DFT results

With r2SCAN-L, we obtain for Sc2CdO4 in R3m a unit cell volume (hexagonal axes) of 281.4 Å³ and a number of atoms in the cell of 21.

Calculations on BaZn3Al2 in Pnma with DFT-LDA yield a volume of the conventional unit cell of 462.7 Å³ and a number of formula units Z of 4.